When Hf2Pd3Ag in P4mm is calculated with OFR2, the cell volume per atom is 16.8 Å³ per atom. We ran r2SCAN on DyMn2Si2 in I4/mmm and found that its bulk elastic modulus is 130 GPa. We ran r2SCAN on monoclinic Au2Al in No. 11 and found that its wavenumber of the lowest-lying optical phonon at the Brillouin zone centre (negative if imaginary) is 54.67 1/cm. When rhombohedral Lu4S in No. 166 is calculated with r2SCAN, the formation energy is -0.81 eV atom⁻¹. We ran r2SCAN on HfTiCAs in P63mc and found that its average volume of hafnium atoms by Bader partitioning is 12.3 Å3, its average volume of titanium atoms by Bader partitioning is 9.2 Å3, its average volume of carbon atoms by Bader partitioning is 14.6 Å3 and its average volume of arsenic atoms by Bader partitioning is 22.2 Å3. When the In0.375Al0.3125Ga0.3125P/AlxGa1−xAs (x = 0.6875) interface on In0.3125Al0.6875P(001) is calculated with HSE06 + SOC, the conduction band offset E_c(second layer) − E_c(first layer) is 0.029 eV, the valence band offset E_v(first layer) − E_v(second layer) is -0.339 eV, the calculated bandgap of the first layer is 2.175 eV and the calculated bandgap of the second layer is 1.864 eV. When rhombohedral Sc6NbO12 in No. 148 is calculated with r2SCAN, the average self-force constant of Sc is 175 N/m, the average self-force constant of Nb is 166 N/m and the average self-force constant of O is 177 N/m. We ran r2SCAN on hexagonal ScInS2 in No. 194 and found that its bulk elastic modulus is 52 GPa. When the (011) surface of Ba6As2PN in P21/c (ending in half a plane of Ba over BaAs) is calculated with r2SCAN+rVV10, the work function is 2.39 eV. We ran r2SCAN+rVV10 shifted to the HSE06 gap on monoclinic C7H6AgN5 in No. 14 and found that its n(0) is 1.94, its high-frequency dielectric constant ε_∞ is 3.75, its n(589 nm) is 2.02, its static electronic birefringence is 0.518, its 589 nm birefringence is 0.619 and its ν_d is 15. We ran CCSD(T) embedded in RPA+ on In(i) migration in Si (q=+1) and found that its E_m (3D) is 1.24 eV. When P63/mmc La (0001)/Pbcm PbO (100) is calculated with r2SCAN+rVV10 with HSE06 band edges (remark: this method failed a lab check: a barrier's change between two metals on one substrate), the n-type barrier height is 0.07 eV and the p-type barrier height is 2.83 eV. We ran r2SCAN+rVV10 on triclinic C14H6BiClN2O4 in No. 2 and found that its K/G is 2.48, its longitudinal wave velocity is 3.07 km s⁻¹, its shear wave velocity is 1.58 km s⁻¹, its average elastic wave velocity v_m is 1.76 km s⁻¹, its Debye temperature T_D is 236 K and its glass limit of κ_lat is 0.70 W/(m·K). We ran r2SCAN on orthorhombic Sc6IrPd5 in No. 65 and found that its real dielectric function ε_1(633 nm) is -4.7 and its optical dielectric constant (imaginary part, 633 nm) is 6.7. When Ni9PdSb2 in P4/mmm is calculated with r2SCAN, the calculated energy band gap is 0.00 eV. We ran PBEsol on Pd substituting for Ni in ZrNi2Si2 in I4/mmm (1 in 10) and found that its substitutional energy is 0.25 eV. We ran r2SCAN on tetragonal Sc2Mg2Ir4B in No. 139 and found that its lightness (L*) is 78, its colour parameter a* is 4, its b* (CIELAB color) is 8 and its CIELAB chroma is 9. We ran r2SCAN on tetragonal Ca2Pt4Ga3As in No. 115 and found that its lightness (L*) is 85, its colour parameter a* is -1, its b* (CIELAB color) is 12 and its CIELAB chroma is 12. When the (110) facet of orthorhombic Mn2SnS4 in No. 65 (top layer a half layer of MnSn, then 2 S) is calculated with r2SCAN, the perpendicular relaxation of the outermost manganese atoms away from the slab's central plane is -2.17 Å and the perpendicular relaxation of the outermost tin atoms away from the slab's central plane is 0.00 Å. When hexagonal Ti2CSe in No. 194 is calculated with r2SCAN, the selenium electric field gradient (V_zz) is 5.26 ×10²¹ V/m² and the quadrupole asymmetry parameter for selenium is 0.00. We ran HSE06 + SOC on holes in orthorhombic BaSrGe in No. 62 and found that its thermoelectric power (TEP) at 600 K with doping of 1e+18 per cubic centimetre is 244 uV/K, its thermoelectric power (TEP) at 600 K with doping of 1e+19 per cubic centimetre is 292 uV/K and its thermoelectric power (TEP) at 600 K with doping of 1e+20 per cubic centimetre is 128 uV/K. We ran r2SCAN on marcasite-type FeSe2 in No. 58 and found that its modulus of elasticity in shear is 102 GPa and its Young's modulus is 240 GPa. We ran PBEsol+DMFT on trigonal Hf2VSSe5 in No. 156 and found that its largest screened d-shell local moment in the paramagnetic phase is 1.211 μ_B, its maximum equal-time d-shell moment is 2.035 μ_B and its quasiparticle mass renormalization is 2.140. We ran r2SCAN+rVV10 shifted to the HSE06 gap on orthorhombic CsTl4Cl5 in No. 71 and found that its n(0) is 1.97, its high-frequency dielectric constant ε_∞ is 3.88, its n(589 nm) is 2.04, its static electronic birefringence is 0.010, its 589 nm birefringence is 0.009 and its ν_d is 18.